| Formula | Space group | Functional | Number of electrons outside the atoms per formula unit |
|---|---|---|---|
| Ba3CuAg | C2/m | r²SCAN+rVV10 | 0.04 |
| Y2Sc5 | C2/m | r2SCAN | 0.10 |
| Sr5Ge2Sb | I4/mcm | r2SCAN | 0.35 |
| La<sub>6</sub>Rh<sub>2</sub>C | P2<sub>1</sub>/c, No. 14 | r2SCAN | 0.16 |
| Mg<sub>14</sub>ZrMn | Amm2, No. 38 | r2SCAN | 0.12 |
| Fr6Br3Cl2 | C2/m | r²SCAN+rVV10 | 0.28 |
| Ba<sub>3</sub>MnN<sub>3</sub> | P6<sub>3</sub>/m, No. 176 | r2SCAN | 0.15 |
| HfZr<sub>5</sub> | Cmmm, No. 65 | r2SCAN | 0.03 |
| Ca5Sn2Sb | I4/mcm | r2SCAN | 0.37 |
| CaY<sub>7</sub> | Fm-3m, No. 225 | r2SCAN | 0.57 |
| Zr<sub>8</sub>Co<sub>2</sub>Ni | C2/m, No. 12 | r2SCAN | 0.09 |
| Ca2Bi | I4/mmm | r²SCAN+rVV10 | 0.43 |